| Formula | Symmetry | Theory | Volume of the unit cell (hexagonal axes, Z = 3) [Å³] | Volume per atom [Å³] |
|---|---|---|---|---|
| Ga2 Ru3 Ta3 | R3m | r2SCAN+SOC | 365.6 | 15.23 |